{"formula": "WSi4C5", "sg": "R3m", "xc": "PBEsol", "cell volume V (hexagonal axes) [Å³]": 324.8, "number of atoms in the cell": 30}
{"formula": "Co2Al2GaSi", "sg": "Imma", "xc": "HISS", "unit cell volume (Z = 4) [Å³]": 322.6, "volume per atom [Å³]": 13.44}
{"formula": "K2BaPuO6", "sg": "P21/c", "xc": "r²SCAN", "unit cell volume [Å³]": 354.6, "number of atoms in the cell": 20, "volume per atom [Å³]": 17.73}
{"formula": "BaAuInGa2", "sg": "Imm2", "xc": "vdW-DF-cx", "volume of the conventional unit cell [Å³]": 242.6, "number of atoms in the cell": 10}
{"formula": "FeCo4Pt", "sg": "F-43m", "xc": "TM", "cell volume V [Å³]": 281.7, "number of formula units Z": 4}
{"formula": "Pt2Sb3", "sg": "P63/mmc", "xc": "PBEsol", "unit cell volume [Å³]": 222.1, "number of atoms in the cell": 10}
{"formula": "CdZn2O3", "sg": "P63mc", "xc": "r²SCAN", "volume of the conventional unit cell [Å³]": 158.0, "number of formula units Z": 2, "volume per atom [Å³]": 13.17}
{"formula": "Na3NbO8", "sg": "I-42m", "xc": "MACE-MPA-0 (machine-learned potential)", "cell volume [Å³]": 324.3, "number of atoms in the cell": 24}
{"formula": "TaVSe5", "sg": "Pmma", "xc": "LDA", "unit-cell volume (14 atoms) [Å³]": 326.2}
{"formula": "GeSe", "sg": "P3m1", "xc": "LDA", "remark": "doubtful: it relaxed to a cell whose proportions differ from the given one's by over 8%", "conventional cell volume [Å³]": 46.24, "number of atoms in the cell": 2}
{"formula": "SiGe", "sg": "P63/mmc", "xc": "r2SCAN+rVV10", "volume of the conventional unit cell [Å³]": 70.94, "number of formula units Z": 2, "volume per atom [Å³]": 17.73}
{"formula": "Au2HgSiTe4", "sg": "I-42m", "xc": "LDA", "volume of the conventional unit cell [Å³]": 469.2, "number of formula units Z": 2, "volume per atom [Å³]": 29.33}
{"formula": "BiNbO4", "sg": "Pnna", "xc": "r2SCANh", "cell volume [Å³]": 333.6, "number of formula units Z": 4}
{"formula": "Pb2Se5", "sg": "C2", "xc": "r2SCAN+rVV10", "volume of the conventional unit cell [Å³]": 399.3, "number of atoms in the cell": 14}
{"formula": "SrCaAg2O4", "sg": "P-1", "xc": "SevenNet-0+D3(BJ) (machine-learned potential)", "volume of the conventional unit cell [Å³]": 114.2, "number of formula units Z": 1}
{"formula": "Ba3Fe6O6(AsO3)2(AsO4)2", "sg": "P-1", "xc": "r2SCAN+U", "cell volume [Å³]": 495.3, "number of formula units Z": 1}
{"formula": "Fe6Zn5", "sg": "C2/m", "xc": "r²SCAN", "cell volume (Z = 4) [Å³]": 572.0}
{"formula": "NbMoAg2Al4", "sg": "P-4m2", "xc": "MS-PBEl", "unit cell volume [Å³]": 128.1, "number of formula units Z": 1, "volume per atom [Å³]": 16.02}
{"formula": "Pt (platinum)", "sg": "Fm-3m", "xc": "GFN1-xTB (tight binding)", "unit cell volume (4 atoms) [Å³]": 69.09}
{"formula": "ScZnInO4", "sg": "R3m", "xc": "MACE-MPA-0+D3(BJ) (machine-learned potential)", "volume of the unit cell (hexagonal axes) [Å³]": 269.4, "number of atoms in the cell": 21}
{"formula": "Ge4SnS3Se2", "sg": "Imm2", "xc": "PET-OMAD-S (machine-learned potential)", "unit-cell volume [Å³]": 429.0, "number of atoms in the cell": 20}
{"formula": "V2O5 (vanadia)", "sg": "Fdd2", "xc": "r2SCAN+U", "conventional cell volume (Z = 8) [Å³]": 1019}
{"formula": "rock-salt SnSe", "sg": "Fm-3m", "xc": "r²SCAN", "volume of the conventional unit cell [Å³]": 216.8, "number of atoms in the cell": 8, "volume per atom [Å³]": 27.10}
{"formula": "CsAlSe3", "sg": "Cc", "xc": "PET-OMAD-S (machine-learned potential)", "conventional cell volume [Å³]": 640.5, "number of formula units Z": 4}